DFT results

compound, space group, method, result
hafnium disulfide, "Fd-3m, #227", PET-MAD-S 1.6 (machine-learned potential), unit cell volume (48 atoms) 1111 Å³; volume per atom 23.14 Å³
Cs2In4O7, P-31m, r²SCAN, volume of the unit cell (Z = 1) 212.3 Å³; volume per atom 16.33 Å³
LT-lithium cobalt oxide, -, r2SCAN+U, volume of the conventional unit cell (64 atoms) 506.9 Å³
cubic strontium stannate, "Pm-3m, #221", r²SCAN, unit cell volume (Z = 1) 67.09 Å³